With MACE-MPA-0 (machine-learned potential), we obtain for KBa₂Bi₃O₉ (No. 164) a unit-cell volume (15 atoms) of 250.0 Å³.
Calculations on Y₃GeN₃O₂ (No. 42) with PBEsol yield a unit-cell volume of 888.8 Å³ and a number of formula units Z of 8.
With r2SCAN, we obtain for Ti₂FeN (No. 129) a unit-cell volume (80 atoms) of 895.2 Å³.
With r2SCAN+rVV10, we obtain for Ba₅S₄I (No. 12) a unit-cell volume of 679.8 Å³ and a number of formula units Z of 2.
Calculations on Be₂SbN₃ (No. 36) with LDA yield a unit-cell volume (Z = 4) of 224.8 Å³ and a volume per atom of 9.365 Å³.
Calculations on zirconium(IV) sulfide (No. 14) with PET-MAD-S 1.6+D3(BJ) (machine-learned potential) yield a unit-cell volume of 246.1 Å³ and a number of formula units Z of 4.
With r2SCAN, we obtain for Sc3Ti5N8 (R-3m) a unit-cell volume (hexagonal axes, 48 atoms) of 487.1 Å³.
Calculations on Rb4Nb19O49 (Immm) with r2SCAN yield a unit-cell volume of 2203 Å³ and a number of atoms in the cell of 144.
Calculations on orthorhombic MgSiN2 (Pna21) with PET-OMat-S (machine-learned potential) yield a unit-cell volume (Z = 4) of 173.6 Å³.
Calculations on LaNi₂Ge₂ (No. 139) with r2SCAN yield a unit-cell volume (10 atoms) of 173.2 Å³.
With OFR2, we obtain for TiNi₂Si (No. 225) a unit-cell volume of 188.2 Å³ and a number of atoms in the cell of 16.
Calculations on sulvanite NbCu3Te4 (P-43m) with PET-OMat-S (machine-learned potential) yield a unit-cell volume of 213.8 Å³ and a number of atoms in the cell of 8.
Calculations on HfZr₂MoAl₃ (No. 187) with r2SCAN yield a unit-cell volume of 126.8 Å³ and a number of atoms in the cell of 7.
With PET-MAD-S 1.6+D3(BJ) (machine-learned potential), we obtain for sulphur dioxide (No. 19) a unit-cell volume (12 atoms) of 209.2 Å³ and a volume per atom of 17.44 Å³.
With r2SCAN, we obtain for Sr₂AuZn (No. 11) a unit-cell volume of 242.9 Å³ and a number of formula units Z of 2.
With r2SCAN, we obtain for SrRhPtGe₂ (No. 129) a unit-cell volume of 191.6 Å³ and a number of formula units Z of 2.
With PET-MAD-S 1.6 (machine-learned potential), we obtain for thallium metal (No. 194) a unit-cell volume (2 atoms) of 60.12 Å³.
With r2SCAN, we obtain for WIr2 (Cmcm) a unit-cell volume of 175.6 Å³ and a number of atoms in the cell of 12.
Calculations on ordered PbS₀.₈Te₀.₂ (No. 71) with r2SCAN yield a unit-cell volume of 566.2 Å³ and a number of atoms in the cell of 20.
Calculations on Ni3P (I-4) with PBEsol yield a unit-cell volume of 337.3 Å³ and a number of atoms in the cell of 32.
Calculations on BaSrI2Cl2 (R3m) with HSE12 yield a unit-cell volume (hexagonal axes) of 696.6 Å³ and a number of formula units Z of 3.
Calculations on Sr₃Fe₂O₅ (No. 71) with PBEsol yield a unit-cell volume of 268.8 Å³ and a number of formula units Z of 2.
Calculations on Li2OsBr6 (P-31m) with r2SCAN+rVV10 yield a unit-cell volume (Z = 1) of 226.3 Å³ and a volume per atom of 25.15 Å³.
With MACE-MPA-0 (machine-learned potential), we obtain for In₂Ga₂NSb₃ (No. 160) a unit-cell volume (hexagonal axes) of 663.8 Å³ and a number of formula units Z of 3.